First-principles data

formula, symmetry, system, theory, remark, result, expt.
BaMgCu2P2, P-3m1, -, SevenNet-0 (machine-learned potential), -, lowest optical phonon at the zone centre (negative if imaginary) 69.33 cm⁻¹, -
MgScAlO4, P21/m, -, "RPA on RPBE's orbitals, for r²SCAN+rVV10's lowest face", -, surface energy by the RPA 0.60 J/m², -
vanadium(III) phosphate (VPO4), Cc, -, r²SCAN+U, -, energy above hull 94 meV/atom; density 4.06 g/cm³, -
CuMn3Br8, C2/m, -, r²SCAN+U+rVV10, -, energy of formation -1.03 eV per atom, -
La2Rh5Zn12, R-3m, -, DFT (r2SCAN), -, interband ε2 (3 eV) 12; interband ε2 (5 eV) 6.5, -
IrPt3Si4, Pm, -, DFT (r2SCAN), -, absorption of a small sphere in water (400 to 700 nm) 8.6 μm²/μm³; absorption of a small sphere in water (700 to 1350 nm) 6.1 μm²/μm³, -
S, I4/mmm, at 1 GPa, r²SCAN+D3(BJ), without LO-TO splitting, top optical phonon 753 cm⁻¹, "S (orthorhombic (rhombic), Fddd) at ambient pressure: highest zone-centre phonon 473 cm⁻¹ (polycrystal, 300 K, Raman-active Ag internal mode, Raman scattering)"
amorphous Hf50Zr27Si23 oxide, -, -, r²SCAN+rVV10, a learned potential made the glass, density 6.697 g/cm³; Young's modulus 122.290 GPa; mean coordination of the cations 5.821; mean bond length 2.035 Å; formation energy -3.506 eV/atom, -
HfZrO4(001) (P21) [ferroelectric hafnia (100)] with a NaF(100) (Fm-3m) overlayer, -, -, r²SCAN+rVV10 with HSE06 band edges, -, valence offset (film less substrate) -2.44 eV; conduction offset (film less substrate) 0.68 eV, -
ZrN(100) (Fm-3m)/YP(100) (Fm-3m) interface, -, -, r²SCAN+rVV10, -, work of separation 1.28 J/m²; shortest distance across 2.75 Å; contact potential -1.93 eV, -
cobalt(III) phosphate (CoPO4), Pca21, -, r²SCAN+U, -, energy of formation -1.88 eV per atom, -
Tl2TiO3, Pnma, evaluated at temperature T = 300 K, DFT (r2SCAN), -, lattice thermal conductivity within one 100 nm grain (a) 0.64 W/(m K); lattice thermal conductivity within one 100 nm grain (b) 1.4 W/(m K); lattice thermal conductivity within one 100 nm grain (c) 0.70 W/(m K), -
V3MnGa2N2, P63/mmc, "double counting: following, bands: r2scan, kelvin: 600", "r²SCAN+DMFT at 600 K, paramagnetic", -, paramagnet's gap by DMFT 0.0 eV; lasting local moment by DMFT 2.27 μB; instantaneous local moment by DMFT 2.93 μB, -
Mg10Ag3Au3, P-62m, -, DFT (r2SCAN), -, field gradient Vzz (Ag) -2.24 ×10²¹ V/m², -
AgSe, I4/m, "ε_[001] = +1.2%, uniaxial", DFT (LDA), -, density of states within about 0.2 eV of the Fermi level 0.348 states/eV per atom, -
K2Zn2BiSb, P-6m2, -, r²SCAN+rVV10, -, volume 31.5 Å³ per atom, -